Calculated properties

r2SCAN meta-GGA run on ordered Zn0.5Cd0.5Se0.5S0.25Te0.25 [Pmm2, No. 25] finished: cell volume = 209.5 Å³, number of atoms in the cell = 8
PET-OMat-S (machine-learned potential) run on BiCrO3 (bismuth chromium oxide) [R3c, No. 161] (remark: not the ground state) finished: cell volume (hexagonal axes) = 375.1 Å³, number of formula units Z = 6
r2SCAN meta-GGA run on OsSbAs [P212121, No. 19] finished: cell volume (12 atoms) = 231.4 Å³
HSE06+D3 run on La3LuSe6 (lanthanum lutetium selenide) [Pnnm, No. 58] finished: cell volume (40 atoms) = 1035 Å³
HSE06 hybrid DFT run on La2ScAlO6 [R-3] finished: cell volume (hexagonal axes, 30 atoms) = 359.7 Å³
PET-MAD-S 1.6 (machine-learned potential) run on HfSnS2 [R-3m] finished: cell volume (hexagonal axes) = 283.3 Å³, number of formula units Z = 3
r2SCAN+SOC run on Pt [Fm-3m, No. 225] finished: cell volume = 61.25 Å³, number of atoms in the cell = 4
r2SCAN meta-GGA run on intermetallic Mg3Ir2Cu [Cmmm, No. 65] finished: cell volume = 177.2 Å³, number of atoms in the cell = 12
r2SCAN meta-GGA run on Hf3Ti3GeSi2 [P-62m, No. 189] finished: cell volume = 155.6 Å³, number of formula units Z = 1
vdW-DF3-opt1 run on intermetallic Ca2MgGa3 [R-3m, No. 166] finished: cell volume (hexagonal axes) = 380.9 Å³, number of formula units Z = 3
HSEsol run on NaAlPoTe [I212121, No. 24] finished: cell volume = 546.9 Å³, number of formula units Z = 4, volume per atom = 34.18 Å³
r2SCAN meta-GGA run on La2MgSi2 (lanthanum magnesium silicide) [P4/mbm, No. 127] finished: cell volume (10 atoms) = 255.3 Å³, volume per atom = 25.53 Å³
PET-OMat-S (machine-learned potential) run on Sc3AlGaN5 (scandium aluminum gallium nitride) [Imm2, No. 44] finished: cell volume = 212.1 Å³, number of formula units Z = 2
DFT (PBE) run on HfTiN2 [P4/mmm] finished: cell volume (4 atoms) = 42.86 Å³
GFN1-xTB (tight binding) run on SC16 GaAs [Pa-3] finished: cell volume (16 atoms) = 353.6 Å³, volume per atom = 22.10 Å³
SevenNet-0 (machine-learned potential) run on Mg2Pd3As (magnesium palladium arsenide) [R-3m, No. 166] finished: cell volume (hexagonal axes) = 311.2 Å³, number of atoms in the cell = 18
DFT (PBE) run on SiO2 [P21/c, No. 14] finished: cell volume (18 atoms) = 142.9 Å³
HSE06 hybrid DFT run on Ba4Lu2Ti2O11 (barium lutetium titanium oxide) [R32, No. 155] finished: cell volume (hexagonal axes, Z = 3) = 928.5 Å³
HSE06 hybrid DFT run on Ca3Mg6Sb2NAs3 [P31m, No. 157] finished: cell volume = 362.0 Å³, number of formula units Z = 1, volume per atom = 24.13 Å³
DFT (PBE) run on B2 RuAl [Pm-3m, No. 221] finished: cell volume = 27.09 Å³, number of atoms in the cell = 2, volume per atom = 13.54 Å³
r2SCAN meta-GGA run on CsGaH2 [Cmcm] finished: cell volume = 360.6 Å³, number of formula units Z = 4
HSE03 run on LiNbOsGe [F-43m] finished: cell volume = 226.7 Å³, number of formula units Z = 4, volume per atom = 14.17 Å³
HSE06 hybrid DFT run on 8H-SiC finished: cell volume = 164.5 Å³, number of formula units Z = 8
SevenNet-0 (machine-learned potential) run on SrRhCoP2 (strontium rhodium cobalt phosphide) [I-4m2, No. 119] finished: cell volume (10 atoms) = 179.3 Å³